Computed values

[r²SCAN] Rb2Au2Cd (space group Immm): resistivity ρ at 300 K = 18.7 μΩ cm
[r²SCAN] N3 Ti1 Zr2 (space group P-3m1): resistivity ρ at 300 K = 21.6 μΩ cm
[PBEsol] Al1 Si1 Sr1 (space group P-6m2): resistivity ρ at 300 K = 46.5 μΩ cm
[r²SCAN] B1 scandium antimonide, at a pressure of 1.5 GPa: resistivity ρ at 300 K = 15.3 μΩ cm